r2SCAN gives ZrNiIn (space group Pmma) a volume-normalised absorption cross-section of a small spherical particle in water over 400–700 nm of 11 μm²/μm³ and a volume-normalised absorption cross-section of a small spherical particle in water over 700–1350 nm of 3.9 μm²/μm³.
r2SCAN gives BaYPd2Ga2 (space group P-3m1) a volume-normalised absorption cross-section of a small spherical particle in water over 400–700 nm of 33 μm²/μm³ and a volume-normalised absorption cross-section of a small spherical particle in water over 700–1350 nm of 4.3 μm²/μm³.
r2SCAN predicts that Sc4Mg5Hf (space group P4/mmm) has a volume-normalised absorption cross-section of a small spherical particle in water over 400–700 nm of 21 μm²/μm³ and a volume-normalised absorption cross-section of a small spherical particle in water over 700–1350 nm of 6.3 μm²/μm³.
r2SCAN predicts that LaMgPt (space group P-62m) has a volume-normalised absorption cross-section of a small spherical particle in water over 400–700 nm of 25 μm²/μm³ and a volume-normalised absorption cross-section of a small spherical particle in water over 700–1350 nm of 5.9 μm²/μm³.
r2SCAN+rVV10 predicts that La6Sn2ON (space group Fm-3m) has a volume-normalised absorption cross-section of a small spherical particle in water over 400–700 nm of 19 μm²/μm³ and a volume-normalised absorption cross-section of a small spherical particle in water over 700–1350 nm of 9.0 μm²/μm³.
r2SCAN predicts that Lu3Ru2Hg (space group P4/mmm) has a volume-normalised absorption cross-section of a small spherical particle in water over 400–700 nm of 20 μm²/μm³ and a volume-normalised absorption cross-section of a small spherical particle in water over 700–1350 nm of 7.6 μm²/μm³.
r2SCAN predicts that ZrCuAuIn (space group F-43m) has a volume-normalised absorption cross-section of a small spherical particle in water over 400–700 nm of 13 μm²/μm³ and a volume-normalised absorption cross-section of a small spherical particle in water over 700–1350 nm of 6.2 μm²/μm³.
r2SCAN predicts that Mg5PdAg6 (space group Immm) has a volume-normalised absorption cross-section of a small spherical particle in water over 400–700 nm of 19 μm²/μm³ and a volume-normalised absorption cross-section of a small spherical particle in water over 700–1350 nm of 1.4 μm²/μm³.
r2SCAN gives GdMo2Al4 (space group I4/mmm) a volume-normalised absorption cross-section of a small spherical particle in water over 400–700 nm of 15 μm²/μm³ and a volume-normalised absorption cross-section of a small spherical particle in water over 700–1350 nm of 5.5 μm²/μm³.
r2SCAN gives calcium monosilicide (space group Cmcm) a volume-normalised absorption cross-section of a small spherical particle in water over 400–700 nm of 9.9 μm²/μm³ and a volume-normalised absorption cross-section of a small spherical particle in water over 700–1350 nm of 7.3 μm²/μm³.
r2SCAN gives Ho5Ge3C (space group P63/mcm) a volume-normalised absorption cross-section of a small spherical particle in water over 400–700 nm of 15 μm²/μm³ and a volume-normalised absorption cross-section of a small spherical particle in water over 700–1350 nm of 6.3 μm²/μm³.
r2SCAN gives La4Pd3Au (space group Pmm2) a volume-normalised absorption cross-section of a small spherical particle in water over 400–700 nm of 21 μm²/μm³ and a volume-normalised absorption cross-section of a small spherical particle in water over 700–1350 nm of 7.8 μm²/μm³.